Simulation summary

tetragonal BaNb₄O₆(001)/orthorhombic SrHfO₃(010) interface by r2SCAN+rVV10 (remark: this method failed a lab check: work of separation) => work of separation W_sep 2.81 J/m2
cubic SrN₂O₆(100)/cubic Si(100) interface by r2SCAN+rVV10 => work of separation W_sep 1.30 J/m2, minimum interfacial distance 1.59 angstrom, potential step due to the interface dipole -0.338 eV